| Compound | Symmetry | Method | Energy above the convex hull [meV/atom] | Cohesive energy E_c [eV per atom] | D(E_F) [per eV per atom] | Unrenormalised electronic heat capacity coefficient [mJ/(mol K²)] | ρ_calc [g cm⁻³] |
|---|---|---|---|---|---|---|---|
| Ca2Mg4Zn | R-3m | r2SCAN | 98 | 1.84 | 0.47 | 7.77 | 2.27 |
| Ba2MgAg2 | C2/m | r2SCAN | 18 | 2.52 | 0.65 | 7.65 | 5.10 |